Computed values

At the r2SCAN level, Hf₂Mo₃Si₄ (space group P2₁/c) shows a reflectivity (450 nm) of 47 %, a reflectivity (550 nm) of 49 %, a reflectivity (633 nm) of 54 % and a reflectivity (650 nm) of 54 %.

According to r2SCAN, AlGa₃Ir₄Y₂ (space group P4̄m2) has a reflectivity (450 nm) of 55 %, a reflectivity (550 nm) of 54 %, a reflectivity (633 nm) of 54 % and a reflectivity (650 nm) of 54 %.

According to r2SCAN, BaRh12B6 (space group R-3m) has a reflectivity (450 nm) of 55 %, a reflectivity (550 nm) of 56 %, a reflectivity (633 nm) of 59 % and a reflectivity (650 nm) of 59 %.

At the r2SCAN level, La3Ga2Al4 (space group C2/m) shows a reflectivity (450 nm) of 49 %, a reflectivity (550 nm) of 46 %, a reflectivity (633 nm) of 47 % and a reflectivity (650 nm) of 47 %.

At the r2SCAN level, PtAg4Au3 (space group C2/m) shows a reflectivity (450 nm) of 52 %, a reflectivity (550 nm) of 61 %, a reflectivity (633 nm) of 69 % and a reflectivity (650 nm) of 71 %.

At the r2SCAN level, NbTa₈ (space group I4/mmm) shows a reflectivity (450 nm) of 42 %, a reflectivity (550 nm) of 36 %, a reflectivity (633 nm) of 54 % and a reflectivity (650 nm) of 60 %.

According to r2SCAN, Al₂Ga₄Y₃ (space group C2/m) has a reflectivity (450 nm) of 45 %, a reflectivity (550 nm) of 47 %, a reflectivity (633 nm) of 45 % and a reflectivity (650 nm) of 47 %.

At the r2SCAN level, HfInIrPd (space group F4̄3m) shows a reflectivity (450 nm) of 40 %, a reflectivity (550 nm) of 42 %, a reflectivity (633 nm) of 35 % and a reflectivity (650 nm) of 36 %.